DFT results

We ran r2SCAN+U on Np3GaTl2O12 (space group P-1) and found that its per-atom electron population of the occupied Tl(6s) states is 1.9, its band center ε_6s − E_VBM of occupied Tl states is -3.05 eV, its per-atom electron population of the occupied Tl(6p) states is 0.4, its band center ε_6p − E_VBM of occupied Tl states is -2.54 eV, its per-atom electron population of the occupied Ga(4s) states is 0.5 and its band center ε_4s − E_VBM of occupied Ga states is -6.91 eV.
We ran r²SCAN on GeTe2F12 (space group Pnnm) and found that its per-atom electron population of the occupied Te(5p) states is 1.4, its band center ε_5p − E_VBM of occupied Te states is -3.88 eV, its per-atom electron population of the occupied F(2p) states is 5.6 and its band center ε_2p − E_VBM of occupied F states is -2.30 eV.
We ran r²SCAN on Ni2La3As2N3 (space group I4/mmm) and found that its per-atom electron population of the occupied As(4s) states is 1.4, its mean energy of the filled arsenic 4s states measured from the Fermi level is -11.90 eV, its per-atom electron population of the occupied As(4p) states is 3.2, its mean energy of the filled arsenic 4p states measured from the Fermi level is -4.90 eV, its per-atom electron population of the occupied N(2p) states is 3.9 and its mean energy of the filled nitrogen 2p states measured from the Fermi level is -3.16 eV.
When EuCuSe2O6 (space group C2/c) is calculated with r2SCAN+U, the per-atom electron population of the occupied Se(4p) states is 2.1, the mean energy of the filled selenium 4p states measured from the Fermi level is -6.91 eV, the per-atom electron population of the occupied O(2p) states is 4.7 and the mean energy of the filled oxygen 2p states measured from the Fermi level is -4.73 eV.
When PtIrTe3 (space group R-3m) is calculated with r2SCAN+rVV10, the per-atom electron population of the occupied Te(5p) states is 4.0 and the mean energy of the filled tellurium 5p states measured from the Fermi level is -3.53 eV.
When NaBr7 (space group P-1) is calculated with r2SCAN+rVV10, the per-atom electron population of the occupied Br(4p) states is 5.1 and the band center ε_4p − E_VBM of occupied Br states is -2.16 eV.
We ran r²SCAN on NbTiYO6 (space group P-31c) and found that its per-atom electron population of the occupied Y(4d) states is 1.0, its band center ε_4d − E_VBM of occupied Y states is -2.63 eV, its per-atom electron population of the occupied Ti(3d) states is 1.9, its band center ε_3d − E_VBM of occupied Ti states is -2.90 eV, its per-atom electron population of the occupied Nb(4d) states is 2.5 and its band center ε_4d − E_VBM of occupied Nb states is -3.49 eV.
When CuNi8La3 (space group R3m) is calculated with r²SCAN, the per-atom electron population of the occupied Cu(3d) states is 9.7 and the mean energy of the filled copper 3d states measured from the Fermi level is -2.59 eV.
We ran r²SCAN on Ga3Ba3Ge2 (space group Cmcm) and found that its per-atom electron population of the occupied Ba(5p) states is 6.0, its mean energy of the filled barium 5p states measured from the Fermi level is -13.96 eV, its per-atom electron population of the occupied Ga(4s) states is 1.3, its mean energy of the filled gallium 4s states measured from the Fermi level is -6.36 eV, its per-atom electron population of the occupied Ga(4p) states is 2.5 and its mean energy of the filled gallium 4p states measured from the Fermi level is -2.55 eV.
When PdNiTi (space group C2/m) is calculated with r²SCAN, the per-atom electron population of the occupied Ti(3d) states is 2.8, the mean energy of the filled titanium 3d states measured from the Fermi level is -2.30 eV, the per-atom electron population of the occupied Ni(3d) states is 8.8, the mean energy of the filled nickel 3d states measured from the Fermi level is -1.95 eV, the per-atom electron population of the occupied Pd(4d) states is 9.3 and the mean energy of the filled palladium 4d states measured from the Fermi level is -3.45 eV.
We ran r²SCAN on Ta3As (space group I-4) and found that its per-atom electron population of the occupied Ta(5d) states is 4.1, its mean energy of the filled tantalum 5d states measured from the Fermi level is -2.52 eV, its per-atom electron population of the occupied As(4s) states is 1.4, its mean energy of the filled arsenic 4s states measured from the Fermi level is -13.13 eV, its per-atom electron population of the occupied As(4p) states is 3.6 and its mean energy of the filled arsenic 4p states measured from the Fermi level is -5.44 eV.
When Ga3Ag2Mg4 (space group C2/m) is calculated with r²SCAN, the per-atom electron population of the occupied Ag(4d) states is 9.8, the mean energy of the filled silver 4d states measured from the Fermi level is -5.51 eV, the per-atom electron population of the occupied Ga(4s) states is 1.5, the mean energy of the filled gallium 4s states measured from the Fermi level is -6.28 eV, the per-atom electron population of the occupied Ga(4p) states is 3.0 and the mean energy of the filled gallium 4p states measured from the Fermi level is -3.14 eV.
When AlIn2Sb3 (space group I-4m2) is calculated with r2SCAN+rVV10, the per-atom electron population of the occupied In(5s) states is 1.1, the band center ε_5s − E_VBM of occupied In states is -5.95 eV, the per-atom electron population of the occupied In(5p) states is 1.9, the per-atom electron population of the occupied Al(3p) states is 1.9, the per-atom electron population of the occupied Sb(5s) states is 1.5 and the band center ε_5s − E_VBM of occupied Sb states is -9.43 eV.
We ran r2SCAN+rVV10 on InN3H9Cl3 (space group P-1) and found that its per-atom electron population of the occupied In(5s) states is 0.7, its band center ε_5s − E_VBM of occupied In states is -5.45 eV, its per-atom electron population of the occupied In(5p) states is 0.9, its band center ε_5p − E_VBM of occupied In states is -2.43 eV, its per-atom electron population of the occupied N(2p) states is 4.3 and its band center ε_2p − E_VBM of occupied N states is -4.89 eV.
When RbBiSe2O8 (space group P-3) is calculated with r²SCAN, the per-atom electron population of the occupied Rb(4p) states is 6.0, the band center ε_4p − E_VBM of occupied Rb states is -8.34 eV, the per-atom electron population of the occupied Bi(6s) states is 1.9, the band center ε_6s − E_VBM of occupied Bi states is -7.70 eV, the per-atom electron population of the occupied Bi(6p) states is 1.1 and the band center ε_6p − E_VBM of occupied Bi states is -4.56 eV.
We ran r²SCAN on Al4GaNi15 (space group P4/mmm) and found that its per-atom electron population of the occupied Ni(3d) states is 8.8, its mean energy of the filled nickel 3d states measured from the Fermi level is -2.05 eV, its per-atom electron population of the occupied Ga(4s) states is 1.3, its mean energy of the filled gallium 4s states measured from the Fermi level is -7.40 eV, its per-atom electron population of the occupied Ga(4p) states is 2.5 and its mean energy of the filled gallium 4p states measured from the Fermi level is -4.40 eV.
We ran r2SCAN+rVV10 on C12H32N2O9 (space group C2) and found that its per-atom electron population of the occupied C(2p) states is 2.8, its band center ε_2p − E_VBM of occupied C states is -4.24 eV, its per-atom electron population of the occupied H(1s) states is 0.6, its band center ε_1s − E_VBM of occupied H states is -4.97 eV, its per-atom electron population of the occupied O(2p) states is 4.6 and its band center ε_2p − E_VBM of occupied O states is -3.20 eV.
When InPt2Y (space group Amm2) is calculated with r²SCAN, the per-atom electron population of the occupied Y(4d) states is 1.9, the mean energy of the filled yttrium 4d states measured from the Fermi level is -3.51 eV, the per-atom electron population of the occupied Pt(5d) states is 9.0, the mean energy of the filled platinum 5d states measured from the Fermi level is -3.52 eV, the per-atom electron population of the occupied In(5s) states is 1.2 and the mean energy of the filled indium 5s states measured from the Fermi level is -6.29 eV.
We ran r²SCAN on VMoAs2 (space group Pmc21) and found that its per-atom electron population of the occupied V(3d) states is 3.9, its mean energy of the filled vanadium 3d states measured from the Fermi level is -2.03 eV, its per-atom electron population of the occupied Mo(4d) states is 5.4, its mean energy of the filled molybdenum 4d states measured from the Fermi level is -2.71 eV, its per-atom electron population of the occupied As(4s) states is 1.6 and its mean energy of the filled arsenic 4s states measured from the Fermi level is -11.80 eV.
We ran r2SCAN+rVV10 on InMgLiBr6 (space group P-31c) and found that its per-atom electron population of the occupied In(5s) states is 0.9, its band center ε_5s − E_VBM of occupied In states is -5.79 eV, its per-atom electron population of the occupied In(5p) states is 1.5, its per-atom electron population of the occupied Br(4p) states is 5.5 and its band center ε_4p − E_VBM of occupied Br states is -1.55 eV.
We ran r2SCAN+rVV10 on RhOsTh4Te2 (space group P2/m) and found that its per-atom electron population of the occupied Th(6d) states is 2.6, its mean energy of the filled thorium 6d states measured from the Fermi level is -2.75 eV, its per-atom electron population of the occupied Th(5f) states is 0.6, its mean energy of the filled thorium 5f states measured from the Fermi level is -2.24 eV, its per-atom electron population of the occupied Os(5d) states is 7.0 and its mean energy of the filled osmium 5d states measured from the Fermi level is -2.53 eV.
We ran r²SCAN on K2SiO2N2H4 (space group P21/c) and found that its per-atom electron population of the occupied N(2p) states is 4.5, its band center ε_2p − E_VBM of occupied N states is -3.74 eV, its per-atom electron population of the occupied H(1s) states is 0.4 and its band center ε_1s − E_VBM of occupied H states is -6.15 eV.
We ran r2SCAN+rVV10 on CuAsSe2 (space group Cm) and found that its per-atom electron population of the occupied Cu(3d) states is 9.7, its mean energy of the filled copper 3d states measured from the Fermi level is -2.45 eV, its per-atom electron population of the occupied As(4s) states is 1.8, its mean energy of the filled arsenic 4s states measured from the Fermi level is -11.08 eV, its per-atom electron population of the occupied As(4p) states is 2.9 and its per-atom electron population of the occupied Se(4p) states is 4.4.
We ran r2SCAN+rVV10 on PbMg5Li3Sb3 (space group R3m) and found that its per-atom electron population of the occupied Sb(5p) states is 5.0 and its band center ε_5p − E_VBM of occupied Sb states is -2.77 eV.